| Compound | Symmetry | Theory | Remark | Result |
|---|---|---|---|---|
| Zr3Si3N8 | R3 | PBEsol | - | volume of the conventional unit cell (hexagonal axes, 42 atoms) 489.7 Å³ |
| Pt3Au5 | R-3m | PBEsol | doubtful: two programs disagree under PBEsol | volume of the conventional unit cell (hexagonal axes) 388.7 Å³; number of atoms in the cell 24 |
| LuAl3C3 | P63/mmc | HSE06 | - | volume of the conventional unit cell 169.5 Å³; number of atoms in the cell 14 |
| RbSrCl3 | Pnma | r²SCAN | - | volume of the conventional unit cell (Z = 4) 670.8 Å³ |
| Ba2IrPtO6 | P-3m1 | MACE-MPA-0 (machine-learned potential) | - | volume of the conventional unit cell (Z = 1) 157.0 Å³; volume per atom 15.70 Å³ |
| NiCu5 | P-3m1 | MACE-MPA-0 (machine-learned potential) | - | volume of the conventional unit cell 70.86 Å³; number of formula units Z 1; volume per atom 11.81 Å³ |
| α-TeO2 | P4_12_12 | SevenNet-l3i5 (machine-learned potential) | - | volume of the conventional unit cell 188.4 Å³; number of formula units Z 4 |
| Zn2SSe | R3m | PET-OMat-S (machine-learned potential) | - | volume of the conventional unit cell (hexagonal axes) 262.6 Å³; number of formula units Z 3 |
| GdCdAlTiO6 | Pc | r²SCANh | - | volume of the conventional unit cell (20 atoms) 212.6 Å³ |
| ZrTaC2 | R-3m | PBEsol | - | volume of the conventional unit cell (hexagonal axes, 12 atoms) 140.9 Å³ |
| KNiIO6 | P312 | r²SCAN+U | - | volume of the conventional unit cell (Z = 1) 129.2 Å³; volume per atom 14.35 Å³ |
| ZnNiTi(PO4)3 | R3c | r²SCAN+U | - | volume of the conventional unit cell (hexagonal axes) 1281 Å³; number of atoms in the cell 108; volume per atom 11.86 Å³ |
| VCr2Co3Rh2 | C2/m | PBEsol | - | volume of the conventional unit cell (Z = 2) 184.2 Å³ |
| C6H3F5O3Se | P-1 | MACE-MPA-0+D3(BJ) (machine-learned potential) | - | volume of the conventional unit cell (36 atoms) 433.1 Å³ |
| MgZr6N | P-1 | r²SCAN | - | volume of the conventional unit cell 167.2 Å³; number of formula units Z 1 |
| Rh3Al | P6_3/mmc | PBEsol | - | volume of the conventional unit cell (Z = 2) 108.1 Å³ |
| rutile ZnF2 | P4_2/mnm | r²SCAN-L | - | volume of the conventional unit cell (6 atoms) 70.20 Å³ |
| Sr2CuTeO6 | Fm-3m | PBEsol | - | volume of the conventional unit cell 493.7 Å³; number of atoms in the cell 40 |
| MnIrZn | I4mm | r²SCAN | - | volume of the conventional unit cell (Z = 2) 82.80 Å³; volume per atom 13.80 Å³ |
| Fe2CrO3F3 | P-1 | r²SCAN+U | - | volume of the conventional unit cell 409.0 Å³; number of atoms in the cell 36; volume per atom 11.36 Å³ |
| BaMg2O3 | Immm | PET-MAD-S 1.6 (machine-learned potential) | - | volume of the conventional unit cell 158.0 Å³; number of atoms in the cell 12 |
| Bi3SbSe6 | R-3m | GFN1-xTB (tight binding) | - | volume of the conventional unit cell (hexagonal axes) 1559 Å³; number of formula units Z 6 |
| Sr3PbTe4 | P4/mmm | PET-OMAD-S (machine-learned potential) | - | volume of the conventional unit cell (8 atoms) 283.8 Å³ |
| HgF2 | Fm-3m | PET-OMAD-S (machine-learned potential) | - | volume of the conventional unit cell 169.5 Å³; number of formula units Z 4 |
| Sc3TiO6 | R-3 | r²SCAN | - | volume of the conventional unit cell (hexagonal axes) 699.0 Å³; number of atoms in the cell 60 |
| Ag2Cu7Sn2Sb | P3m1 | WC | - | volume of the conventional unit cell (12 atoms) 182.7 Å³; volume per atom 15.23 Å³ |
| Li5CoN2 | P6/mmm | r²SCAN | - | volume of the conventional unit cell (Z = 1) 88.00 Å³ |
| KBaSc2O6 | P4/mmm | LDA | - | volume of the conventional unit cell (10 atoms) 137.7 Å³ |
| CaBeAsH | P3m1 | r²SCAN | - | volume of the conventional unit cell (4 atoms) 58.49 Å³; volume per atom 14.62 Å³ |
| LaZnSi | P4/nmm | PET-OMAD-S (machine-learned potential) | - | volume of the conventional unit cell 129.8 Å³; number of atoms in the cell 6 |
| Ta5W17GeAs | I4mm | r²SCAN | - | volume of the conventional unit cell 795.4 Å³; number of formula units Z 2 |
| alpha-Fe2O3 | R-3c | r²SCANh | - | volume of the conventional unit cell (hexagonal axes) 298.8 Å³; number of atoms in the cell 30; volume per atom 9.960 Å³ |